DFT results

LaMoO₄ (Cmc2₁) / DFT (r2SCAN) / cell volume per atom: 13 Å³ per atom
In4GaSn4 (P2/m) / DFT (r2SCAN) / 5s-projected local density of states at the Fermi level per eV per indium atom: 0.083 / 5p-projected local density of states at the Fermi level per eV per indium atom: 0.38 / 4s-projected local density of states at the Fermi level per eV per gallium atom: 0.096 / 4p-projected local density of states at the Fermi level per eV per gallium atom: 0.37 / 5s-projected local density of states at the Fermi level per eV per tin atom: 0.063 / 5p-projected local density of states at the Fermi level per eV per tin atom: 0.48
SrPa₂Se₅ (I4/mcm) / r²SCAN+rVV10 / Pa–Se nearest-neighbor distance: 2.84 Å / Sr–Se nearest-neighbor distance: 3.33 Å
tetradymite-type Sb₂Te₂Se / r²SCAN+rVV10 with HSE06 band edges / p-type Fermi-level pinning energy relative to the valence band maximum: -0.46 eV / n-type doping limit below the CBM: 0.05 eV
Ti3O5 (Cmc21) / r²SCAN+U / D_calc: 3.92 g cm⁻³; vs observed: Ti3O5 (monoclinic, C2/m): density 4.24 g/cm³ (X-ray density)
MnFe₂Ni (I4/mmm) / DFT (r2SCAN) / unscreened Drude plasma energy: 4.42 eV / minimum unscreened plasma energy over polarizations: 4.09 eV / energy of the lowest plasmon mode: 12.30 eV / solar absorptance αs (opaque): 41 % / T_lum (film thickness 10 nm): 15 % / width of the hyperbolic region: 0.00 eV
W₃Rh (Immm) / DFT (PBEsol) / E_f: 0.1 eV/atom
AcSnH (Cmcm) / DFT (r2SCAN) / ε2 at 0.5 eV excluding the intraband (Drude) term: 21 / ε2 at 0.75 eV excluding the intraband (Drude) term: 17 / ε2 at 1 eV excluding the intraband (Drude) term: 17 / ε2 at 1.25 eV excluding the intraband (Drude) term: 14 / ε2 at 1.5 eV excluding the intraband (Drude) term: 13 / ε2 at 2 eV excluding the intraband (Drude) term: 15
Ta₂RuCo₅ (Cmmm), point defect Pd_Ru, substitution level 1/4 / MS-B86bl (remark: doubtful: it includes the strain energy of another functional's geometry) / energy of substitution: -0.2 eV
Ca₂NiTiO₆ (R3̄) / r²SCAN+U / mean on-site interatomic force constant (IFC) for Ca: 113 N/m / mean on-site interatomic force constant (IFC) for Ni: 527 N/m / mean on-site interatomic force constant (IFC) for Ti: 292 N/m / mean on-site interatomic force constant (IFC) for O: 199 N/m
Ti₃IrPt₂Si₃ (P3m1) / DFT (r2SCAN) / D_calc: 8.765 g cm⁻³ / average distance from each atom to its closest neighbor: 2.512 Å / a-axis lattice constant: 4.067 Å / lattice parameter c: 10.72 Å / average distance from the Ir site to its 8 nearest neighbors: 2.582 Å
ordered Hf₀.₂₅Ti₀.₇₅ (P4/mmm) / r²SCAN+SOC / density of states within about 0.2 eV of the Fermi energy: 1.540 states/eV per atom / Fermi-surface average of vF: 3.343 10⁵ m/s
C₄H₈Cl₄NOP (P2₁/c) / r²SCAN+rVV10 / principal EFG component Vzz at the N site: -11.1 ×10²¹ V/m² / η of the EFG at N: 0.05 / magnitude of the N quadrupole coupling constant: 5.47 MHz / highest NQR transition frequency for N: 4.17 MHz
CaAl₉HfO₁₅(BO₃) (P6₃/m) / DFT (r2SCAN) / bulk modulus: 220 GPa
Rb₂Li₂GeO₄ (P1̄) / DFT (r2SCAN) / electron effective mass m*: 0.45 m₀
KErO₂ (R3̄m), point defect Tb_Er, Δμ at the growth limit of lowest defect ΔHf / r²SCAN with HSE06 band edges / E_f(q = 0, EF = E_VBM): -0.02 eV